Simulation summary

| crystal | symmetry | case | experimental value | functional | remark | result |
|---|---|---|---|---|---|---|
| TiVCP | #187 | - | - | r²SCAN | - | magnitude of the V quadrupole coupling constant 1.76 MHz; highest NQR transition frequency for V 0.377 MHz; V<sub>zz</sub>(C) 0.20 ×10²¹ V/m²; C quadrupolar asymmetry parameter η<sub>Q</sub> 0.00 |
| GdFeTeO<sub>6</sub> | #163 | - | - | r2SCAN+U | - | mean atomic volume 12.8 Å3/atom |
| Ti<sub>2</sub>TaW<sub>2</sub>Mo<sub>4</sub> | #12 | (100) surface plane, 19.1 Å thick | - | GAM | - | calculated bandgap 0.00 eV |
| MoNiP<sub>8</sub> | #163 | neutral missing Ni atom, under nickel-rich conditions | - | r²SCAN | - | energy of formation with atoms fixed at their unrelaxed positions 4.06 eV; net magnetic moment change Δμ 0.0 μ_B |
| Nb<sub>3</sub>Ga<sub>2</sub>C | #213 | - | - | r²SCAN | - | imaginary dielectric function ε<sub>2</sub> (interband only) at 3 eV 18; imaginary dielectric function ε<sub>2</sub> (interband only) at 5 eV 14 |
| LaIrAl<sub>11</sub> | #12 | - | - | r²SCAN | - | V<sub>zz</sub>(La) -2.64 ×10²¹ V/m²; magnitude of the La quadrupole coupling constant 13.2 MHz; highest NQR transition frequency for La 2.80 MHz |
| CFeMgNi2 | P4/mmm | - | - | HSE06 | - | calculated bandgap 0.00 eV |
| B4Co4Pr | P42/n | - | - | r²SCAN | 4f moments left out | log-log slope of magnetic moment versus volume 9.03 |
| La<sub>5</sub>Ru<sub>3</sub>In<sub>2</sub> | #199 | - | - | r²SCAN | - | calculated bandgap 0.00 eV |
| Tl<sub>3</sub>InAt<sub>4</sub> | #139 | - | - | r2SCAN shifted to the HSE06 gap + spin-orbit coupling | - | calculated absorption edge offset above E<sub>g</sub> 0.26 eV; direct absorption onset at α = 10 μm⁻¹ 1.96 eV; 589 nm absorption coefficient due to k-conserving transitions 17 per μm; limiting efficiency of a 0.5-micrometre-thick solar cell based on the direct absorption spectrum 23.6 % |
| K<sub>3</sub>HCl<sub>2</sub> | #71 | - | - | r2SCAN+rVV10 | - | average Bader charge of K 0.83 e; average Bader charge of H -0.79 e; average Bader charge of Cl -0.85 e |
| hexagonal close-packed Y | - | - | a = 3.65, c = 5.73 Å (hexagonal) | revPBE | - | unit-cell edge length a 3.689 Å; cell parameter along the c axis 5.730 Å |